Computed values

CrNbRuTa (space group P4mm)
functional: MACE-MPA-0 (machine-learned potential)
volume: 15 Å³/atom